Computed values

Calculations on NaTe [P63/mmc] with r2SCAN yield a unit cell volume (4 atoms) of 128.6 Å³.
With PET-OMAD-S (machine-learned potential), we obtain for rock-salt SiC [Fm-3m] a unit-cell volume of 65.78 Å³ and a number of formula units Z of 4.